{"compound": "La4BiSbSe2", "space_group": "P2/m", "method": "r²SCAN+rVV10", "bulk elastic modulus [GPa]": 64}
{"compound": "cesium tetrachlorocuprate", "space_group": "Pnma", "method": "revTPSS", "formation energy per atom [eV per atom]": -1.41}
{"compound": "La2Ni3AgSn4", "space_group": "P-4m2", "system": "Mössbauer hyperfine parameters of 119Sn", "method": "r2SCAN", "mean IS (vs. CaSnO3 or SnO2) [mm/s]": 1.73}
{"compound": "CrWN2", "space_group": "Amm2", "method": "HSE06", "calculated band-gap energy [eV]": 0.06}